Nb2VSe4 (space group C2/m) by r2SCAN+rVV10 → theoretical E$_{g}$ 0.00 eV
Ba$_{2}$HfO$_{4}$ (space group #139) by PBEsol → lowest zone-center optical phonon frequency (negative if imaginary) 82.00 cm^-1, basal-plane (⊥ c) lattice thermal conductivity at T = 300 K 3.358 W/mK
Pr2Ta3O8Se2 (space group Pnnm) by r2SCAN (remark: 4f levels left out) → theoretical smallest direct band-gap energy E$_{g}$,dir 1.35 eV, theoretical band gap with SOC 1.31 eV, theoretical smallest same-k valence-to-conduction gap with SOC 1.31 eV
TiNb$_{2}$Ge$_{2}$(100) slab (space group #127), t$_{film}$ = 13.5 Å by vdW-DF3-opt2 → DOS near E$_{F}$ (about ±0.2 eV) 0.713 states/eV per atom